Simulation summary

formula & space group & system & theory & remark & surface energy [J/m²] \\
\hline
CrB4 & Immm & (110) surface, 4.9 Å film & PBE & doubtful: it includes the strain energy of another functional's geometry & 2.4 \\
CrRu$_{2}$Si & Fm-3m, #225 & (110) facet, 4.1 Å film & PET-OMat-S (machine-learned potential) & not the ground state & 2.4 \\
Ti7C2N5 & C2/m & (001) surface, 13.2 Å film & PBE & doubtful: it includes the strain energy of another functional's geometry & 2.1 \\
LiNbO2 & P63/mmc & (11-20) surface, 5.8 Å film & PET-OMat-S (machine-learned potential) & - & 1.9 \\
MgZn2-type KAu$_{2}$ & - & (10-10) facet, 10.0 Å film & CHGNet 0.3.0 (machine-learned potential) & - & 0.1 \\
BaPt & Cmcm, #63 & (010) facet & r²SCAN & - & 0.4 \\
ZrPd$_{2}$Si$_{2}$ & I4/mmm, #139 & (101) facet & r²SCAN & - & 1.8 \\
CsCl-type ThBi & - & (211) facet & r²SCAN & - & 0.8 \\
LiCuCl2 & P3m1 & (11-20) surface, 5.8 Å film & PET-OMAD-S (machine-learned potential) & - & 0.1 \\
CaNi$_{2}$Si$_{2}$ & I4/mmm, #139 & (112) facet, no spin & r²SCAN & - & 1.4 \\
AlInCO & P3m1, #156 & (11-20) facet, 3.5 Å film & MACE-MPA-0 (machine-learned potential) & - & 0.5 \\
CsTi$_{2}$Se$_{3}$S & R-3m, #166 & (0001) facet & PBE & - & 0.2 \\